At the r2SCAN+rVV10 level, K3TaI2Cl6 (C2/m) shows a quadrupole coupling size (I) of 154 MHz and a highest NQR line (I) of 46.2 MHz.
At the r2SCAN meta-GGA level, CuZn2(AsO4)2 (P-1) shows a quadrupole coupling size (Zn) of 9.39 MHz, a highest NQR line (Zn) of 2.58 MHz, a field gradient Vzz (As) of -4.84 ×10²¹ V/m², a field gradient's asymmetry (As) of 0.23, a quadrupole coupling size (As) of 36.4 MHz and a highest NQR line (As) of 18.3 MHz.
According to r2SCAN meta-GGA, ZrNi₉In₂ (R3̄m) has a quadrupole coupling size (In) of 24.8 MHz and a highest NQR line (In) of 4.13 MHz.
According to r2SCAN+U, Mg₂Mn₃O₈ (R3̄m) has a quadrupole coupling size (Mn) of 20.5 MHz and a highest NQR line (Mn) of 5.79 MHz.